compound & system & functional & remark & result \\
\hline
Si2N2O glass & copper on the silicon site (Cu_Si) & hybrid DFT (HSE06) & this method failed its lab check in oxides; a learned potential made the glass & standard deviation of the (0/-1) charge transition level above the VBM across sites 0.25 eV; standard deviation of the (-1/-2) charge transition level above the VBM across sites 0.56 eV \\
La2Si2O7 glass & yttrium on the lanthanum site (Y_La) & hybrid DFT (HSE06) & this method failed its lab check; a learned potential made the glass; the carrier often lies away from the defect & standard deviation of the (+1/0) charge transition level above the VBM across sites 0.31 eV; standard deviation of the (0/-1) charge transition level above the VBM across sites 0.32 eV \\